DFT results

Compound	Symmetry	System	Method	Remark	Conduction-band effective mass [m_0]
Cs₂RbEuCl₆	#166	-	r2SCAN+rVV10	-	22.00
CdBeS₂	#115	-	DFT-r2SCAN	-	0.26
CsRbCa₂Bi₂	#99	-	vdW-DF3-opt1	-	0.15
SnPt3O8	C2/m	-	DFT (LDA)	-	1.47
KTl₃In₂Br₆	#12	-	r2SCAN+rVV10	-	0.39
C4Cl3CoO4Ge	R3	at 0.5 GPa	rVV10	-	2.15
NaGaGe	#194	-	DFT-PBEsol	-	0.31
LaTeCl	#62	-	r2SCAN+rVV10	-	0.54
C₆H₁₅ClN₂O	#4	-	r2SCAN+rVV10	-	11.00
Ag₂HfSSe₂	#12	-	WC	-	0.39
C6H9KO8	P21	-	r2SCAN+rVV10	-	1.90
Ca₄MgZnO₆	#12	-	DFT-PBEsol	-	0.40
BaBi₂HfO₆	#146	-	DFT-PBEsol	-	0.85
Mg4TaNbN6	C2	-	DFT (LDA)	-	0.59
K₂TcBr₂F₄	#12	-	DFT-r2SCAN	-	25.00
Ag₄MgF₆	#128	-	DFT-r2SCAN	-	0.47
Cs₂PbBr₂F₂	#139	-	r2SCAN+rVV10	-	0.75
Ca₃Al₃Ge₂NbO₁₄	#150	cell parameters taken from Ca₃Al₃Si₂NbO₁₄	DFT-r2SCAN	doubtful	2.73
C₅FeSe₅	#15	biaxially strained by +1% in the (100) plane	rVV10	-	3.15
Cu₄C₄N₄SeS₃	#160	-	HISS+SOC	-	0.50
Ag₃CuAl₄Te₈	#81	-	DFT-PBEsol	-	0.10
LiCa₂HgF₈	#2	-	DFT-r2SCAN	-	10.00
LiCuHfSe₃	#11	-	DFT-r2SCAN	-	0.52
Cd3BeS2Te2	Pm	-0.75% biaxial strain in the (001) plane	DFT-r2SCAN	-	0.17